crystal  symmetry  system  measured  method  remark  result
BaO₃  Aea2, no. 41  -  -  r2SCAN+rVV10  -  B0 58 GPa
Gd₃Cu₄Sn₄  Immm, no. 71  -  -  r2SCAN  -  elastic constant C44 47.3 GPa; elastic constant C55 51.9 GPa; elastic constant C66 64.2 GPa
V₆CoAu  Pm3̄, no. 200  -  -  r2SCAN  -  electronic DOS at the Fermi energy 1.12 per eV per atom
La₂Ni₄InAl  P3̄m1, no. 164  -  -  r2SCAN  -  λ at the reflectance dip 740 nm; R at the reflectance dip 53 %
NpB₂O₆  C2, no. 5  recoil-free γ-ray resonance absorption by neptunium-237  -  r2SCAN+rVV10  -  isomeric shift of Np referred to NpAl₂ -43 mm/s
VFe₂Pt₈  C2/m, no. 12  -  -  r2SCAN  -  Vzz at the V nucleus 1.97 ×10²¹ V/m²; η of the EFG at V 0.47; magnitude of the V quadrupole coupling constant 2.48 MHz; frequency of the uppermost V NQR line 0.519 MHz; Vzz at the Fe nucleus -0.60 ×10²¹ V/m²
La₃AlN (202̄1) surface  P6₃/mmc, no. 194  -  -  r2SCAN  -  surface energy 0.96 J/m2
ScCuF₆  R3̄m, no. 166  -  -  PBEsol+DMFT  -  largest long-lived d-shell local moment in the paramagnetic state 1.779 μB; maximum equal-time d-shell moment 1.831 μB
KCuThS₃  Cmcm, no. 63  -  -  r2SCAN  -  position of the strongest infrared absorption band 180 1/cm; intensity of the strongest IR band 423 km/mol; total intensity of the IR-active modes 1922 km/mol; highest polar longitudinal optical phonon frequency 329 1/cm
strontium digallide  P6/mmm, no. 191  -  -  r2SCAN  -  ΔHf -0.60 eV/atom
hexagonal samarium oxide  P3̄m1, no. 164  -  Sm2O3 (cubic, Ia-3): band gap = 5.0 eV  HISS  doubtful: the run may have ended in a false, metastable or unconverged electronic or spin state  calculated electronic band gap 0.00 eV
Ba3V2O8  R-3m  V vacancy, in the growth that favours it most  -  r2SCAN with HSE06 band edges  -  defect formation energy at the valence band maximum (q = +2) -1.18 eV; defect formation energy at the valence band maximum (q = 0) 3.86 eV; defect formation energy at the valence band maximum (q = -1) 6.85 eV; defect formation energy at the valence band maximum (q = -2) 10.61 eV
CrB-type scandium monosilicide  -  -2% uniaxial strain along [010]  -  r2SCAN  -  lowest ω_opt(Γ) (< 0 if imaginary) 198.1 1/cm
palladium sulfite  C2/m, no. 12  -  -  r2SCAN+rVV10 shifted to the HSE06 gap  -  calculated absorption onset relative to the band gap 0.76 eV; direct optical absorption onset E_onset at 10 μm⁻¹ 3.46 eV; 589 nm absorption coefficient due to k-conserving transitions 0.00 per μm; limiting efficiency of a 0.5-micrometre-thick solar cell based on the direct absorption spectrum 7.2 %
Ba(110)/ZrO2-terminated cubic perovskite-type BaZrO₃(001) interface  -  -  -  r2SCAN+rVV10 with HSE06 band edges  -  Schottky barrier to the conduction band -0.09 eV
Cs₂AlGaC₄O₁₂  P1̄, no. 2  -  -  r2SCAN  -  ΔHf -1.95 eV/atom